* AcGeSbO6 (P-31c), 121Sb Mössbauer spectrum: r2SCAN meta-GGA Sb isomer shift relative to InSb 8.03 mm/s, Sb quadrupole coupling constant -1.40 mm/s, main component V_zz of the EFG tensor at Sb 3.20 ×10²¹ V/m², η_Q(Sb) 0.00
* Sc2Pd9Sb (P4/mmm), 121Sb Mössbauer spectrum: r2SCAN meta-GGA Sb isomer shift relative to InSb 0.37 mm/s, Sb quadrupole coupling constant -1.12 mm/s, main component V_zz of the EFG tensor at Sb 2.56 ×10²¹ V/m², η_Q(Sb) 0.00
* monoclinic Au5SnSb2 (P2_1/m), 121Sb Mössbauer spectrum: r2SCAN meta-GGA Sb isomer shift relative to InSb -1.71 mm/s, Sb quadrupole coupling constant 1.48 mm/s, main component V_zz of the EFG tensor at Sb 3.37 ×10²¹ V/m², η_Q(Sb) 0.98
* hexagonal Ca6CuSb2 (P-62m), 121Sb Mössbauer spectrum: r²SCAN+rVV10 Sb isomer shift relative to InSb 1.46 mm/s
* monoclinic La6Sb2AsSe3 (C2/m), 121Sb Mössbauer spectrum: r²SCAN+rVV10 Sb isomer shift relative to InSb 1.17 mm/s, Sb quadrupole coupling constant -0.67 mm/s, main component V_zz of the EFG tensor at Sb 1.52 ×10²¹ V/m², η_Q(Sb) 0.10
* Ho5NiSb2 (Pnma), 121Sb Mössbauer spectrum: r²SCAN+rVV10 Sb isomer shift relative to InSb 1.82 mm/s, Sb quadrupole coupling constant 2.44 mm/s, main component V_zz of the EFG tensor at Sb -5.57 ×10²¹ V/m², η_Q(Sb) 0.74
* rhombohedral KCu4Sb2 (R-3m), 121Sb Mössbauer spectrum: r2SCAN meta-GGA Sb isomer shift relative to InSb 0.67 mm/s, Sb quadrupole coupling constant 2.72 mm/s, main component V_zz of the EFG tensor at Sb -6.19 ×10²¹ V/m², η_Q(Sb) 0.00
* tetragonal ZrSiSb (P4/nmm), 121Sb Mössbauer spectrum: r2SCAN meta-GGA Sb isomer shift relative to InSb 0.27 mm/s, Sb quadrupole coupling constant -2.97 mm/s, main component V_zz of the EFG tensor at Sb 6.77 ×10²¹ V/m², η_Q(Sb) 0.00
* tetragonal SbCl4F (I-4), 121Sb Mössbauer spectrum: r²SCAN+rVV10 Sb isomer shift relative to InSb 4.96 mm/s, Sb quadrupole coupling constant 6.45 mm/s, main component V_zz of the EFG tensor at Sb -14.7 ×10²¹ V/m², η_Q(Sb) 0.88
* tetragonal Ba2Bi4Sb (I4/mmm), 121Sb Mössbauer spectrum: r²SCAN+rVV10 Sb isomer shift relative to InSb -2.52 mm/s, Sb quadrupole coupling constant -13.36 mm/s, main component V_zz of the EFG tensor at Sb 30.5 ×10²¹ V/m², η_Q(Sb) 0.00
* cubic Sc3SbTe3 (I4_132), 121Sb Mössbauer spectrum: r²SCAN+rVV10 Sb isomer shift relative to InSb 1.38 mm/s, Sb quadrupole coupling constant -0.12 mm/s, main component V_zz of the EFG tensor at Sb 0.27 ×10²¹ V/m², η_Q(Sb) 0.00
* tetragonal VPd6Sb (P4/mmm), 121Sb Mössbauer spectrum: r2SCAN meta-GGA Sb isomer shift relative to InSb 0.54 mm/s, Sb quadrupole coupling constant -0.56 mm/s, main component V_zz of the EFG tensor at Sb 1.27 ×10²¹ V/m², η_Q(Sb) 0.00